First-principles data

SrBiS2Cl (space group C2/m) by SevenNet-l3i5 (machine-learned potential) → volume of the unit cell 594.2 Å³, number of atoms in the cell 20